Calculated properties

Within derived from HSE06, and from the study of doping limits (r²SCAN, against HSE06's band edges), LiMg14InSeS15 (P4mm, no. 99) is found to have an energy difference between the n-type and p-type doping limits of 0.49 eV.